Calculated properties

r²SCAN+rVV10 gives TiMoCu4Ag2 in P-4m2 (remark: another spin order may be lower) a magnetic moment of 5.02 μB/formula unit. r²SCAN+rVV10 gives FeTaTe2 in P2_1/c (remark: the magnetic order is undecided) a magnetic moment of 1.99 μB/formula unit. WC predicts that Mg4Co in Ibam has a magnetic moment of 0.95 μB/formula unit. r²SCAN predicts that Y2ZrN3 in P6_3/mmc (remark: the magnetic order is undecided) has a magnetic moment of 0.53 μB/formula unit. r²SCAN gives Hf2ReAl in Fm-3m a magnetic moment of 0.00 μB/formula unit. PBEsol+SOC predicts that Sr4CoAu in P4/mmm (remark: another spin order may be lower) has a magnetic moment of 0.70 μB/formula unit. PBEsol+SOC gives MnZn3O4 in P-43m (remark: other calculations of this phase find no net moment) a magnetic moment of 4.99 μB/formula unit. r²SCAN predicts that IrZn4C3 in P-3 has a magnetic moment of 0.00 μB/formula unit. r²SCAN gives Sc3NbFe2Si4 in Cm a magnetic moment of 0.00 μB/formula unit. LDA predicts that CoCl2 (cobalt dichloride) in P-3m1 (remark: other calculations of this phase find no net moment) has a magnetic moment of 3.00 μB/formula unit. r²SCAN+D4 predicts that BOF in Pmn21 has a magnetic moment of 0.00 μB/formula unit. r²SCAN predicts that VReSi4 in P2_1/m has a magnetic moment of 0.00 μB/formula unit. r²SCAN+rVV10 predicts that Mg2CdAs2 in Fdd2 has a magnetic moment of 0.00 μB/formula unit. optB86b-vdW gives Ti2AsTe2 in R-3m a magnetic moment of 0.00 μB/formula unit. r²SCAN gives Ge5TeSe4 in C2/m a magnetic moment of 0.00 μB/formula unit. PBEsol predicts that CoCu in Pmm2 (remark: another spin order may be lower) has a magnetic moment of 1.56 μB/formula unit.